DFT results

formula, symmetry, functional, result
RbW30Mo12Bi4, P4/mmm, r2SCAN, volume of the unit cell (47 atoms) 840.4 Å³
Ti3InN4, No. 221, PBE, cell volume V 84.65 Å³; number of formula units Z 1
CsPd3S4, No. 191, r2SCAN, unit cell volume (8 atoms) 215.0 Å³
HfAuSn, No. 216, HISS+SOC, unit cell volume 265.8 Å³; number of atoms in the cell 12
Cu2HgZrSe2Te2, No. 42, PBEsol, unit cell volume (Z = 4) 843.7 Å³; volume per atom 26.37 Å³
YScO3, No. 155, LDA, volume of the unit cell (hexagonal axes) 376.1 Å³; number of formula units Z 6
GeN, No. 58, r2SCAN, volume of the unit cell (Z = 4) 117.3 Å³
Ti4V2C3, No. 157, PBEsol, unit cell volume (Z = 1) 107.7 Å³